Calculated properties

When a La₃FeC₃(0 0 1) slab in Cmcm (10.9-Å-thick slab) is calculated with r2SCAN meta-GGA (remark: doubtful), the surface energy γ is 0.9 J/m^2.